compound & symmetry & functional & unit cell volume [Å³] & number of formula units Z \\
\hline
chromium tungsten oxide (CrWO$_4$) & C2/m, monoclinic & r²SCAN+U & 252.0 & 4 \\